Calculated properties

With optPBE-vdW, we obtain for Al<sub>3</sub>Sb<sub>2</sub>As (Cm, #8) a hole mass (harmonic mean over directions) of 0.206 m_e.
Calculations on C8H6N2S6 (P21/c) with mTASK yield a hole mass (harmonic mean over directions) of 1.431 m_e.
With r²SCAN, we obtain for Mg<sub>2</sub>CdHgTe<sub>4</sub> (I-4, #82) a hole mass (harmonic mean over directions) of 0.311 m_e.
With PBEsol+D3, we obtain for In3AlS6 (R3) a hole mass (harmonic mean over directions) of 0.660 m_e.
Calculations on NaCaLuH<sub>6</sub> (P-6, #174) (+0.8% biaxial strain parallel to (11-20)) with r²SCAN (remark: doubtful) yield a hole mass (harmonic mean over directions) of 1.414 m_e.
With GGA-PBEsol, we obtain for Ba<sub>2</sub>CdF<sub>6</sub> (Immm, #71) (remark: doubtful) a hole mass (harmonic mean over directions) of 4.543 m_e.
Calculations on BaSrTe<sub>2</sub>O<sub>8</sub> (P-3m1, #164) with GGA-PBEsol (remark: doubtful) yield a hole mass (harmonic mean over directions) of 4.136 m_e.
Calculations on Cs3K3H4F2 (C2) with DFT-LDA (remark: doubtful) yield a hole mass (harmonic mean over directions) of 1.205 m_e.